* Rh₃HfB (Pm3̄m, cubic): HSE06 + SOC undoped carriers of each sign (300 K) 4.5e+18 per cm³, undoped carriers of each sign (600 K) 2.8e+19 per cm³, undoped carriers of each sign (900 K) 6.6e+19 per cm³
* Sr₄SbAsO (I4mm, tetragonal): HSE06 + SOC undoped carriers of each sign (900 K) 2.1e+15 per cm³
* Cd2TeSe (P-4m2): r2SCAN + SOC (remark: The undoped crystal's own electrons and holes change the coefficient by 10 μV/K or more up to 10¹⁸ per cm³ at 900 K, and the second set's often at heavier doping and lower temperature too. Those values hang on the gap, and on giving electrons and holes the same relaxation time. r2SCAN usually makes a gap too narrow. HSE06 gives these bands a gap of 1.11 eV) undoped carriers of each sign (600 K) 6.4e+15 per cm³, undoped carriers of each sign (900 K) 1.6e+17 per cm³
* InTeBr (P2₁/c, monoclinic): r2SCAN + SOC undoped carriers of each sign (900 K) 6.8e+14 per cm³